First-principles data

MgScZr4 [P2_1/m]; DFT-r2SCAN; cell volume V: 279.7 Å³; number of atoms in the cell: 12
LiNaO [R-3]; DFT-r2SCAN; cell volume V (hexagonal axes): 597.2 Å³; number of atoms in the cell: 54
CdSeSnTe [R3m]; DFT-PBE; cell volume V (hexagonal axes): 338.9 Å³; number of atoms in the cell: 12; volume per atom: 28.24 Å³
Au6Ge5In2Sn3Sr4 [Fmm2]; DFT-HSE06; cell volume V (80 atoms): 1880 Å³